First-principles data

1. CaF2, Na migration by the interstitial mechanism, fluorite-type, charge +1: HSE06 (remark: this method missed its lab check) three-dimensional diffusion barrier 2.49 eV
2. SiC, Li migration by the interstitial mechanism, 3C, charge +1: HSE06 (remark: this method missed its lab check) three-dimensional diffusion barrier 2.01 eV
3. ScAlO3 perovskite, scandium vacancy migration, ion charge: 3, path: the easiest: HSE06 on a learned potential's paths migration energy 3.37 eV
4. Y2O3, diffusion of interstitial copper, bixbyite, 1+ charge state: CCSD(T) embedded in RPA+ (remark: The test that the top is a first-order saddle didn't settle; this method missed its lab check) three-dimensional diffusion barrier 0.81 eV